ZrVGe2 (space group Pbam) by r2SCAN meta-GGA → density 7.16 g/cm³, energy above competing phases 26 meV/atom, cohesive energy 5.16 eV/atom, states at Fermi level 0.44 per eV per atom
Ti3Te5Se (space group R3) by r2SCAN+D3(BJ) → density 6.038 g/cm³, mean distance to the nearest neighbour 2.660 Å, lattice constant a 6.473 Å, lattice constant c 19.56 Å, mean distance from the Ti site to its 6 nearest neighbours 2.726 Å
a-Si0.57Al0.33Y0.1O1.785 by a learned potential → density 2.669 g/cm³, number density 71.756 atoms/nm³, mean coordination of the cations 4.314
CuBe2GaSe4 (space group I-4) by r2SCAN meta-GGA → density 5.02 g/cm³, energy above competing phases 18 meV/atom, cohesive energy 3.79 eV/atom